Task: estimate the SevenNet-0 (machine-learned potential) result for Ba4In2AlGaO10 in No. 44.
Answer: conventional cell volume (36 atoms) 581.1 Å³ and volume per atom 16.14 Å³